{"formula": "ordered NiSi0.5Ge0.5", "sg": "Fm-3m, No. 225", "case": "under 12 GPa", "xc": "MACE-MPA-0 (machine-learned potential)", "lowest ω_opt(Γ) (< 0 if imaginary) [cm-1]": 134.8}
{"formula": "ordered In0.5Al0.5S", "sg": "C2/c, No. 15", "xc": "HSE06", "lowest ω_opt(Γ) (< 0 if imaginary) [cm-1]": 36.66}
{"formula": "NiAg", "sg": "Pmma", "xc": "MACE-MPA-0 (machine-learned potential)", "lowest ω_opt(Γ) (< 0 if imaginary) [cm-1]": 67.03}
{"formula": "BaInGa3 intermetallic", "sg": "I-4m2, No. 119", "xc": "r²SCAN", "lowest ω_opt(Γ) (< 0 if imaginary) [cm-1]": 50.44}
{"formula": "sodium gold fluoride (NaAuF6)", "sg": "R-3m, No. 166", "case": "under 1.5 GPa", "xc": "HSE06", "lowest ω_opt(Γ) (< 0 if imaginary) [cm-1]": -58.36}
{"formula": "BaHBrCl", "sg": "Pm, No. 6", "xc": "PBEsol", "lowest ω_opt(Γ) (< 0 if imaginary) [cm-1]": 45.37}
{"formula": "TiMn2Ga intermetallic", "sg": "Fm-3m, No. 225", "case": "-2.4% isotropic strain within the (001) plane", "xc": "r²SCAN", "remark": "doubtful", "lowest ω_opt(Γ) (< 0 if imaginary) [cm-1]": 172.1}
{"formula": "half-Heusler HfRhSb", "sg": "F-43m, No. 216", "xc": "r²SCAN", "lowest ω_opt(Γ) (< 0 if imaginary) [cm-1]": 160.7, "average high-frequency dielectric constant": 14.60, "static refractive index n(0) averaged over directions": 3.821, "refractive index difference ne − no": 0.000}
{"formula": "francium potassium chloride (FrKCl2)", "sg": "R-3m, No. 166", "xc": "PET-MAD-S 1.6+D3(BJ) (machine-learned potential)", "lowest ω_opt(Γ) (< 0 if imaginary) [cm-1]": 49.47}
{"formula": "NiCu4 intermetallic", "sg": "I4/m, No. 87", "xc": "PET-OMAD-S (machine-learned potential)", "lowest ω_opt(Γ) (< 0 if imaginary) [cm-1]": 164.2}
{"formula": "HfMnPtRh intermetallic", "sg": "F-43m, No. 216", "xc": "PET-OMat-S (machine-learned potential)", "lowest ω_opt(Γ) (< 0 if imaginary) [cm-1]": 91.30}
{"formula": "Eu2Au4ZnGaIn2", "sg": "C222, No. 21", "xc": "r²SCAN", "lowest ω_opt(Γ) (< 0 if imaginary) [cm-1]": 36.41}
{"formula": "tantalum vanadium tungsten silicide (TaVWSi6)", "sg": "Fmm2, No. 42", "xc": "PET-MAD-S 1.6 (machine-learned potential)", "lowest ω_opt(Γ) (< 0 if imaginary) [cm-1]": 124.9}
{"formula": "aluminum phosphate", "sg": "P21, No. 4", "case": "+2.4% biaxial strain in (001), no Poisson relaxation", "xc": "PBEsol", "lowest ω_opt(Γ) (< 0 if imaginary) [cm-1]": -30.67}
{"formula": "ordered Ge0.5Si1.5C3", "sg": "Cm, No. 8", "xc": "GFN1-xTB (tight binding)", "remark": "doubtful: it relaxed to a cell whose proportions differ from the given one's by over 8%", "lowest ω_opt(Γ) (< 0 if imaginary) [cm-1]": 119.8}
{"formula": "La2Ag6AlGa3 intermetallic", "sg": "P-6m2, No. 187", "case": "fixed Sr2Ag6AlGa3 cell", "xc": "r²SCAN", "lowest ω_opt(Γ) (< 0 if imaginary) [cm-1]": 47.95}
{"formula": "cubic perovskite CsMgCl3", "sg": "Pm-3m", "case": "at 4 GPa", "xc": "BLYP", "lowest ω_opt(Γ) (< 0 if imaginary) [cm-1]": 90.73, "average high-frequency dielectric constant": 3.000, "static refractive index n(0) averaged over directions": 1.732, "refractive index difference ne − no": 0.000}
{"formula": "HgGa4As4Se", "sg": "R3m", "xc": "PET-MAD-S 1.6+D3(BJ) (machine-learned potential)", "lowest ω_opt(Γ) (< 0 if imaginary) [cm-1]": 23.61}
{"formula": "zirconium tantalum carbide (ZrTa2C)", "sg": "Cmmm, No. 65", "case": "+2% biaxial strain in (001), no Poisson relaxation", "xc": "HISS", "lowest ω_opt(Γ) (< 0 if imaginary) [cm-1]": 127.2}
{"formula": "magnesium indium fluoride (MgInF6)", "sg": "Fm-3m, No. 225", "xc": "PBEsol", "lowest ω_opt(Γ) (< 0 if imaginary) [cm-1]": 38.95}
{"formula": "CdZn3S3Te", "sg": "Cm, No. 8", "case": "uniaxial [100] strain of +3%, laterally clamped", "xc": "Stillinger-Weber (force field)", "lowest ω_opt(Γ) (< 0 if imaginary) [cm-1]": 75.96}
{"formula": "ZrNiCuAl", "sg": "P63mc", "xc": "EAM (force field)", "lowest ω_opt(Γ) (< 0 if imaginary) [cm-1]": 88.63}
{"formula": "Ga2Al2NP3", "sg": "Cm", "xc": "PBEsol", "lowest ω_opt(Γ) (< 0 if imaginary) [cm-1]": 86.35}
{"formula": "Hf2TaNbN4", "sg": "P3m1", "xc": "PBEsol", "lowest ω_opt(Γ) (< 0 if imaginary) [cm-1]": 83.11, "phonon-limited basal-plane resistivity at 300 K [μΩ·cm]": 69.69, "phonon-limited resistivity along the c axis at 300 K [μΩ·cm]": 42.08, "electron-phonon interaction constant lambda": 0.548, "mean free path le of conduction electrons at 300 K [nm]": 3.881}